K5ThF9 in Cmc21; r²SCAN; average Bader volume of K 19.1 Å3; average Bader volume of Th 16.5 Å3; average Bader volume of F 16.4 Å3
Au5Ag4Pd4 in I4/m, no. 87; r²SCAN; average Bader volume of Pd 16.0 Å3; average Bader volume of Ag 15.2 Å3; average Bader volume of Au 18.1 Å3
Ga2Au2CaBa in P-3m1, no. 164; r²SCAN; average Bader volume of Ba 28.8 Å3; average Bader volume of Ca 12.9 Å3; average Bader volume of Au 31.5 Å3; average Bader volume of Ga 21.9 Å3
AuScO2 in P63/mmc; r²SCAN; average Bader volume of Au 21.6 Å3; average Bader volume of Sc 8.4 Å3; average Bader volume of O 12.6 Å3